Calculated properties

Crystal; Symmetry; Functional; Remark; Result
Cd4Se3Te; Pmm2; LDA; -; cell volume V (8 atoms) 226.6 Å³
PbZrS3; Pnma; HSE06+D3; -; "cell volume V 449.8 Å³; number of formula units Z 4"
CuAl3O6; P21/c; r2SCAN; -; "cell volume V (Z = 8) 697.6 Å³; volume per atom 8.720 Å³"
MnHfN2; P3m1; PBEsol; -; "cell volume V (4 atoms) 42.83 Å³; volume per atom 10.71 Å³"
KBaP; F-43m; PBEsol; -; "cell volume V 429.9 Å³; number of formula units Z 4"
cadmium metatitanate (CdTiO3); I4/mcm; PET-OMAD-S (machine-learned potential); -; "cell volume V 219.5 Å³; number of atoms in the cell 20; volume per atom 10.97 Å³"
Y4Sb3S; Pmm2; BEEF-vdW; -; "cell volume V 231.3 Å³; number of atoms in the cell 8; volume per atom 28.91 Å³"
SrNi2P2; I4/mmm; r2SCAN; -; "cell volume V 168.1 Å³; number of formula units Z 2; volume per atom 16.81 Å³"
Pd5AgTe; P4/mmm; PBEsol; -; cell volume V (Z = 1) 116.9 Å³
Cs3TeO3F3; R3; GAM; -; "cell volume V (hexagonal axes) 678.2 Å³; number of atoms in the cell 30; volume per atom 22.61 Å³"
PtNiGe; P4/nmm; r²SCAN+rVV10; -; cell volume V (Z = 2) 80.58 Å³
WCuAl2; I4/mmm; r²SCAN+SOC; -; "cell volume V 113.4 Å³; number of atoms in the cell 8"
Ti2As2TeSe; Imm2; BEEF-vdW; -; "cell volume V (12 atoms) 235.0 Å³; volume per atom 19.59 Å³"
alpha-trimagnesium dibismuthide; P-3m1; PBEsol; -; "cell volume V 140.8 Å³; number of atoms in the cell 5"
LaPtIrGe2; I-4m2; r2SCAN; -; cell volume V (Z = 2) 188.6 Å³
Sc3Fe20B6; Fm-3m; PBE; -; "cell volume V 1257 Å³; number of atoms in the cell 116"
silver indium disulfide (AgInS2); P3m1; r2SCAN; -; cell volume V (4 atoms) 99.39 Å³
ZrMnAl; Amm2; r2SCAN; -; cell volume V (Z = 8) 414.2 Å³
LiLaO2; P4/mmm; r²SCAN+U; -; "cell volume V 51.60 Å³; number of formula units Z 1; volume per atom 12.90 Å³"
TiSn2O4; P42/mbc; r2SCAN; -; "cell volume V 431.2 Å³; number of formula units Z 4; volume per atom 15.40 Å³"
LaTiO2S; P4/mmm; SevenNet-0 (machine-learned potential); -; "cell volume V 76.29 Å³; number of formula units Z 1"
Co2Pt3Ge3; Pbam; r2SCAN; -; "cell volume V 238.6 Å³; number of formula units Z 2"
Ba3LaO4; C2/m; PBEsol; -; cell volume V (16 atoms) 309.2 Å³
CaMgTe2; Cmcm; PBEsol; -; cell volume V (Z = 4) 499.2 Å³
cesium tetrabromopalladate (Cs2PdBr4); P4/mmm; r²SCAN+rVV10; -; cell volume V (7 atoms) 285.0 Å³
ScSI; Pmmn; PBE; -; cell volume V (6 atoms) 201.4 Å³
CaIn2SnO6; R-3; PBEsol; -; "cell volume V (hexagonal axes) 431.0 Å³; number of atoms in the cell 30"
Ba2ScGaS5; Ima2; r2SCAN; -; "cell volume V 949.3 Å³; number of formula units Z 4"
Si3GeSn2; I-4m2; PBEsol; -; cell volume V (12 atoms) 300.2 Å³
VRhCoPd; Pmmm; PBEsol; doubtful; "cell volume V 50.76 Å³; number of formula units Z 1"
YSc2GaN4; Cm; r2SCAN; -; "cell volume V 191.0 Å³; number of formula units Z 2"
lithium calcium orthosilicate (Li2CaSiO4); Pc; PBEsol; -; cell volume V (Z = 2) 185.1 Å³